DFT results

formula, space group, method, result
La3MoO7, Pmn2_1, r²SCAN+U, unit cell volume (44 atoms) 656.0 Å³; volume per atom 14.91 Å³
Sc2MoO6, P4_2/mnm, HSE06, cell volume V 208.6 Å³; number of formula units Z 2
Ag2MoO4, Fd-3m, optB86b-vdW, unit cell volume 805.8 Å³; number of formula units Z 8
La2Ag4MgTl, P4/mmm, r2SCAN, unit cell volume (8 atoms) 190.2 Å³
PbMg3Br8, R-3m, r²SCAN+rVV10, "unit-cell volume (hexagonal axes, Z = 3) 1046 Å³"
Au2Br3, R-3c, PET-OMat-S (machine-learned potential), cell volume (hexagonal axes) 808.1 Å³; number of formula units Z 6; volume per atom 26.94 Å³
Fe14AlPb, Cmmm, r2SCAN, unit cell volume 405.6 Å³; number of atoms in the cell 32
RbKAu6S4, Cm, PBE, volume of the unit cell (24 atoms) 697.3 Å³
Pb3HfTi2O9, P4/mmm, r2SCAN, cell volume (15 atoms) 193.1 Å³
Ti5B2Bi, I4/mcm, r2SCAN, volume of the conventional unit cell (Z = 4) 484.8 Å³
CoNiPt2, Pmmm, r2SCAN, cell volume (Z = 1) 53.00 Å³
Li2BeCl4, R-3, r2SCAN, "unit-cell volume (hexagonal axes, 126 atoms) 2865 Å³"
SrMg9Al3, C2/m, r2SCAN, volume of the conventional unit cell 587.6 Å³; number of formula units Z 2; volume per atom 22.60 Å³
ScCl3, R-3, r2SCAN, conventional cell volume (hexagonal axes) 661.9 Å³; number of atoms in the cell 24; volume per atom 27.58 Å³
V3Os, Pm-3n, PBE, unit cell volume (8 atoms) 109.4 Å³
MgCd2HgS4, P3m1, r²SCAN-L, unit cell volume 200.2 Å³; number of atoms in the cell 8
Al3GaSb2Bi2, C2, PBE, unit cell volume 507.6 Å³; number of atoms in the cell 16
SbBN2, P-3m1, LDA, unit-cell volume 109.8 Å³; number of formula units Z 2; volume per atom 13.72 Å³
ScRh2B2, P3_1, r2SCAN, unit cell volume 176.1 Å³; number of formula units Z 3
SiGe, P3m1, HSE06, unit cell volume 171.0 Å³; number of atoms in the cell 8
Ni4In6BiSb, Amm2, PBEsol, unit cell volume 444.0 Å³; number of formula units Z 2
Al2CrBO6, P2_1, r²SCAN+U, cell volume 170.8 Å³; number of atoms in the cell 20; volume per atom 8.540 Å³
Sr3CaS4, Cmmm, r²SCAN+D3(BJ)-ATM, conventional cell volume (16 atoms) 417.7 Å³; volume per atom 26.11 Å³
MgPb2Sn2Te5, Imm2, SevenNet-l3i5 (machine-learned potential), unit-cell volume (20 atoms) 656.2 Å³; volume per atom 32.81 Å³